Simulation summary

crystal; space group; theory; result
Cu3Ge4As7; C2, No. 5; r²SCAN; "unit cell volume 602.6 Å³; number of formula units Z 2"
Cd4SeTeS2; Amm2; PET-OMAD-S (machine-learned potential); "unit cell volume 444.4 Å³; number of atoms in the cell 16"
tantalum silver silicide Ta3AgSi; P4bm, No. 100; r²SCAN; "unit-cell volume 1349 Å³; number of formula units Z 16; volume per atom 16.86 Å³"
Li2CdGeSe4; I-4, No. 82; r²SCAN+rVV10; unit cell volume (16 atoms) 392.2 Å³
CsCl-type SiRu; Pm-3m, No. 221; GGA-PBEsol; "cell volume V 24.64 Å³; number of formula units Z 1"
Tm3CuSiS7; P63; r²SCAN; "volume of the unit cell 466.6 Å³; number of atoms in the cell 24"
Bi2O2Se; I4/mmm, No. 139; RPBE; "unit-cell volume 203.5 Å³; number of formula units Z 2"
spinel CuV2S4; -; BEEF-vdW; cell volume V (Z = 8) 984.5 Å³